Calculated properties

BiCu₄Sb₃Sr₂ in P4̄m2; r²SCAN; crystallographic density Dx 7.25 g/cc
vanadium dioxide in P2₁/c; HSE06; calculated band gap Eg 1.9 eV [lab value: VO2 (phase not stated): band gap = 0.6 eV (approximate value)]
AsCs₂Li₄Sb in Pmm2; r²SCAN; lattice parameter along the a axis 4.651 angstrom; b-axis lattice constant 7.315 angstrom; c 6.940 angstrom
BaIn₂Rh₂ in I4/mmm; r²SCAN; plasma energy ħω_p 2.08 eV; root-mean-square Fermi velocity 4.05 ×10⁵ m/s; λ × ρ0 50.6 ×10⁻¹⁶ Ω m²; lowest Drude plasma frequency 2.06 eV; Drude plasma energy (maximum over directions) 2.10 eV; product of bulk resistivity and mean free path (ρ0λ) along the optimal axis 47.1 ×10⁻¹⁶ Ω m²
P63/mmc Zn(0001) on Fmmm Cs2P3(111); r2SCAN+rVV10 with HSE06 band edges (remark: this method failed a lab check: a barrier's change between two metals on one substrate); electron Schottky barrier 1.09 eV; hole Schottky barrier 0.30 eV
Mg₄Pd₁₅Zn in P4/mmm; r²SCAN; Zn-site Vzz -0.22 ×10²¹ V/m²; asymmetry parameter of the electric field gradient at Zn 0.00; absolute value of eQV_zz/h at the zinc nucleus 0.662 MHz; highest-frequency Zn NQR line 0.199 MHz
AgBGe₂O₆ in C2/c, mobile holes (h⁺); r2SCAN with spin–orbit coupling (remark: The holes are so heavy that they may hop rather than move in bands, which the calculation assumes); thermopower S with 1e+18 carriers/cm³ at room temperature 812 uV/K; thermopower S with 1e+19 carriers/cm³ at room temperature 614 uV/K; thermopower S with 1e+20 carriers/cm³ at room temperature 415 uV/K; thermopower S with 1e+21 carriers/cm³ at room temperature 214 uV/K
NbTlZn₂ in P4/mmm; r²SCAN; volume 17 Å^3/atom
IrNi₃Si₂ in Pmc2₁; r²SCAN; modulus of elasticity in shear 77 GPa; Young's modulus E 208 GPa
F₇Tl₂W in Cc; r2SCAN+U; volume 17 Å^3/atom
Al₄Ca₅ in C2/m; r²SCAN; calcium 3d density of states at the Fermi energy per eV per calcium atom 0.42; aluminum 3p density of states at the Fermi energy per eV per aluminum atom 0.74
Sb₂Te₂Se/GaSe heterobilayer; r2SCAN+rVV10 with HSE06 band edges; conduction-band edge of Sb₂Te₂Se above that of GaSe -1.06 eV
cubic perovskite BaGeO3 in Pm-3m; HSE06; calculated smallest direct gap 1.04 eV; calculated Eg^SOC 0.87 eV; calculated lowest direct bandgap including spin-orbit interaction 0.95 eV
Ba2Fe(HP2O7)(P2O7) in P1; r2SCAN+U; heat of formation -2.6 eV/atom
BaIr₃Zn₂ in P6/mmm; r²SCAN; plasma energy ħω_p 3.61 eV; root-mean-square Fermi velocity 3.12 ×10⁵ m/s; λ × ρ0 14.5 ×10⁻¹⁶ Ω m²; lowest Drude plasma frequency 3.52 eV; Drude plasma energy (maximum over directions) 3.79 eV; product of bulk resistivity and mean free path (ρ0λ) along the optimal axis 14.2 ×10⁻¹⁶ Ω m²
La₄O₁₂Zr₃ in P1̄; r²SCAN; bulk-to-shear modulus ratio 2.32; longitudinal sound velocity 6.38 km/s; transverse sound velocity 3.34 km/s; mean acoustic wave velocity 3.73 km/s; Debye characteristic temperature 451 K; κ_min 1.2 W/m-K
Am₃O₇Ta in Cmcm; r²SCAN; opposite-spin valence band edge below the VBM 2.81 eV; spin splitting between the conduction band edges 1.37 eV
AcLa₂Na₃Se₆ in C2/m; r2SCAN+rVV10; volume 29 Å^3/atom
Sr4Ti3MoO12 in C2/m; HSE06; highest Mo on-site moment magnitude within atom-centered spheres 0.96 Bohr magnetons
AuInCr4S8 in F-43m; r²SCAN; effective density of states in the valence band at room temperature 2.7e+20 per cm³; separation of the two highest valence bands in the VBM spin channel 0.00 eV; depth of the opposite-spin valence-band top below the VBM 0.04 eV
O₆PtScSr₂ in C2/m; r²SCAN; plasma energy ħω_p 1.90 eV; root-mean-square Fermi velocity 2.22 ×10⁵ m/s; λ × ρ0 31.7 ×10⁻¹⁶ Ω m²; lowest Drude plasma frequency 1.89 eV; Drude plasma energy (maximum over directions) 1.92 eV; product of bulk resistivity and mean free path (ρ0λ) along the optimal axis 31.2 ×10⁻¹⁶ Ω m²
CuLiNb₂O₆ in R3; r²SCAN; electron mass m* in the basal (ab) plane 2.2 m0; electron effective mass me* along the c direction 0.99 m0
AlPSi in P3m1, at a temperature of 600 K; r²SCAN; lattice contribution to the thermal conductivity 39 W/m-K; κL (isotopically pure) 39 W/m-K; phonon thermal conductivity κph in grains of size 100 nm 19 W/m-K; lattice thermal diffusivity (D_lat) 20 mm²/s; CV 1.91 MJ/(m³ K); heat-capacity-weighted anharmonic phonon linewidth as a percentage of frequency 0.74
FrLiSe₂Zn in I4̄m2; r2SCAN+rVV10 shifted to the HSE06 gap; refractive index extrapolated to infinite wavelength 2.24; clamped-ion dielectric permittivity ε(∞) 5.00; RI at 589 nm 2.35; long-wavelength birefringence 0.047; birefringence at 589 nm 0.060; Abbe value 12